DFT results

- Na2Mg2AsSb in P4mm: N12 energy of formation -0.41 eV/atom
- Ta₂W₃Mo₄ in P3̄m1: MACE-MPA-0 (machine-learned potential) volume 16.3 Å³/atom
- SrGeO₃ in Pm3̄m, negative charge carriers (e⁻): HSE06 + spin-orbit coupling highest power factor over relaxation time (300 K) 1.8 ×10¹⁰ W/(m K² s), highest power factor over relaxation time (600 K) 5.1 ×10¹⁰ W/(m K² s), highest power factor over relaxation time (900 K) 9.3 ×10¹⁰ W/(m K² s)
- Mg₅PdIn₂ in I4/mmm: r2SCAN meta-GGA absorption of a small sphere in water (400 to 700 nm) 10 μm²/μm³, absorption of a small sphere in water (700 to 1350 nm) 2.4 μm²/μm³
- Nd3CuGeS7 in P63, at 600 K: r2SCAN meta-GGA lattice thermal conductivity within one 100 nm grain (a) 0.91 W/(m K), lattice thermal conductivity within one 100 nm grain (b) 0.91 W/(m K), lattice thermal conductivity within one 100 nm grain (c) 1.2 W/(m K)
- Ta₂Nb₂Tc in I4/mmm: r2SCAN meta-GGA mean Bader charge (Ta) 0.47 e, mean Bader charge (Nb) 0.07 e, mean Bader charge (Tc) -1.08 e
- CaCd₂P₂ in P3̄m1: r2SCAN meta-GGA gap slope with pressure 55.8 meV/GPa, calculated gap slope with log volume -3.44 eV, calculated least direct gap slope with log volume -3.44 eV, hydrostatic bulk modulus 61.7 GPa
- Y₂SiSe in Cmcm: phonons alone in r2SCAN, at 300 K mean free path of electrons at 300 K in r2SCAN, with any correction for spin-orbit coupling 7.0 nm, phonon-limited resistivity at 300 K 38.29 μΩ cm